intermetallic TbNiAl [P$\bar{6}$2m, hexagonal] was studied in DFT (r2SCAN), where its resistivity rise at 300 K equals 0.36 % per K, its resistivity at 77 K equals 8.1 μΩ cm, its resistivity of 8nm wire along best of three axes at 300 K equals 32 μΩ cm, its current weighted mean free path at 300 K equals 3.4 nm, its Drude lifetime at 300 K equals 7.9 fs and its electronic thermal conductivity by Wiedemann Franz at 300 K equals 16 W/(m K).

intermetallic DyPtGa [Pnma, orthorhombic] was studied in DFT (r2SCAN), where its resistivity rise at 300 K equals 0.35 % per K, its resistivity at 77 K equals 7.3 μΩ cm, its resistivity of 8nm wire along best of three axes at 300 K equals 39 μΩ cm, its current weighted mean free path at 300 K equals 4.8 nm, its Drude lifetime at 300 K equals 7.9 fs and its electronic thermal conductivity by Wiedemann Franz at 300 K equals 21 W/(m K).